First-principles data

HKO6PV [Pbca] | DFT-HSE06 | theoretical Eg^dir: 3.83 eV | theoretical band gap including spin-orbit coupling: 3.83 eV
Cl6GeLi2Pb [R3] | DFT-HSE06 | theoretical Eg^dir: 4.80 eV | theoretical band gap including spin-orbit coupling: 4.09 eV | theoretical minimum direct band gap with spin-orbit coupling: 4.21 eV